r2SCAN with HSE06 band edges predicts that Ni_Mg in ilmenite-type magnesium metasilicate (defect formation energy minimized over growth conditions) has an E_form at the VBM (q = +2) of -2.60 eV, an E_form at the VBM (q = +1) of -1.46 eV, an E_form at the VBM (q = -1) of 6.12 eV and an E_form at the VBM (q = -2) of 14.12 eV.
r2SCAN with HSE06 band edges predicts that Sr_i in BaSrO2 (space group R-3m) (defect formation energy minimized over growth conditions) (remark: further charges may be stable) has an E_form at the VBM (q = 0) of 5.57 eV.
r2SCAN with HSE06 band edges gives interstitial Te in La2O2Te (space group I4/mmm) (in the growth that favours it most) an E_form at the VBM (q = +2) of 0.93 eV, an E_form at the VBM (q = +1) of 1.52 eV and an E_form at the VBM (q = 0) of 2.22 eV.
r2SCAN+rVV10 with HSE06 band edges predicts that V_Ag in Ag2HgSnTe2S2 (space group C2) (defect formation energy minimized over growth conditions) has an E_form at the VBM (q = 0) of 0.61 eV and an E_form at the VBM (q = -1) of 0.73 eV.
r2SCAN with HSE06 band edges gives V_Al in Sr5CaAl2O8F2 (space group Fmm2) (defect formation energy minimized over growth conditions) an E_form at the VBM (q = +3) of 1.56 eV, an E_form at the VBM (q = +2) of 2.06 eV, an E_form at the VBM (q = +1) of 3.16 eV, an E_form at the VBM (q = 0) of 4.32 eV, an E_form at the VBM (q = -1) of 5.80 eV and an E_form at the VBM (q = -2) of 7.74 eV.
r2SCAN with HSE06 band edges predicts that S_i in Ca5SeS4 (space group C2/m) (defect formation energy minimized over growth conditions) has an E_form at the VBM (q = +2) of 1.88 eV, an E_form at the VBM (q = +1) of 1.97 eV, an E_form at the VBM (q = 0) of 2.24 eV, an E_form at the VBM (q = -1) of 5.61 eV and an E_form at the VBM (q = -2) of 8.37 eV.
r2SCAN with HSE06 band edges predicts that Ag_i in AgCu3O2 (space group R-3m) (defect formation energy minimized over growth conditions) has an E_form at the VBM (q = 0) of 1.75 eV.
r2SCAN+rVV10 with HSE06 band edges gives Cl on S's site in Bi2AsS2 (space group C2/m) (site 4i at 0.47 0 0.76, in the growth that favours it most) an E_form at the VBM (q = +1) of -0.12 eV, an E_form at the VBM (q = 0) of 0.55 eV and an E_form at the VBM (q = -1) of 1.88 eV.